DFT results

Ag3NbS2Se2 (Cmm2) by DFT-r2SCAN => conventional cell volume 457.2 Å³, number of atoms in the cell 16, volume per atom 28.58 Å³
Sr4Au3Sb (I4/mmm) by DFT (LDA) => conventional cell volume 430.2 Å³, number of formula units Z 2, volume per atom 26.89 Å³
FeCo6Ga3 (P21/m) by DFT-PBEsol => conventional cell volume 224.4 Å³, number of atoms in the cell 20, volume per atom 11.22 Å³
ZrNi4Zn (F-43m) by DFT-PBEsol => conventional cell volume 298.8 Å³, number of formula units Z 4
MgSnF6 (P312) by PET-MAD-S 1.6 (machine-learned potential) => conventional cell volume (8 atoms) 99.60 Å³
Ga6TeSe2S3 (P3m1) by r2SCAN+D4 => conventional cell volume (Z = 1) 288.2 Å³
Cu2In (C2/m) by r2SCAN-L => conventional cell volume 184.0 Å³, number of atoms in the cell 12, volume per atom 15.33 Å³
Sc4Pt3Al16 (P4/mmm) by DFT-r2SCAN => conventional cell volume (23 atoms) 397.9 Å³, volume per atom 17.30 Å³
NaZnGa (Imm2) by DFT-r2SCAN => conventional cell volume 238.2 Å³, number of atoms in the cell 12
Sr4ScO5 (C2/m) by DFT-r2SCAN => conventional cell volume 753.2 Å³, number of atoms in the cell 40
Hg2STe (P-4m2) by SCAN+rVV10 => conventional cell volume 118.1 Å³, number of formula units Z 1, volume per atom 29.52 Å³
Ti3TaCu3 (R3m) by DFT-r2SCAN => conventional cell volume (hexagonal axes) 321.8 Å³, number of formula units Z 3
NaLi3Hg2O4 (Pm) by DFT-r2SCAN => conventional cell volume 142.4 Å³, number of formula units Z 1
Ga2NP (P-4m2) by DFT-r2SCAN => conventional cell volume (4 atoms) 61.92 Å³
Mg2Ir5InB2 (P4/mbm) by DFT-r2SCAN => conventional cell volume (20 atoms) 274.6 Å³
H3PO4 (P2_1/c) by revTPSS (remark: it relaxed far from the starting structure) => conventional cell volume (32 atoms) 388.5 Å³